Computed values

DFT (r2SCAN) run on monoclinic ZnMg2S3 (Cc, #9), T/K = 300 finished: median MFP of heat-carrying phonons = 110 nm, median group velocity v_g of the heat carriers = 3.1 km s⁻¹, median phonon lifetime (heat-carrying modes) = 30 ps
r2SCAN+rVV10 run on hexagonal ZrS2 (P63mc, #186), T/K = 300 finished: median MFP of heat-carrying phonons = 65 nm, median group velocity v_g of the heat carriers = 3.8 km s⁻¹, median phonon lifetime (heat-carrying modes) = 18 ps
DFT (r2SCAN) run on orthorhombic CuY2RbS4 (Cmcm, #63), T/K = 600 finished: median MFP of heat-carrying phonons = 18 nm, median group velocity v_g of the heat carriers = 2.5 km s⁻¹, median phonon lifetime (heat-carrying modes) = 6.3 ps
DFT (r2SCAN) run on monoclinic Ti2Lu2O7 (C2/m, #12), T/K = 600 finished: median MFP of heat-carrying phonons = 18 nm, median group velocity v_g of the heat carriers = 2.7 km s⁻¹, median phonon lifetime (heat-carrying modes) = 6.2 ps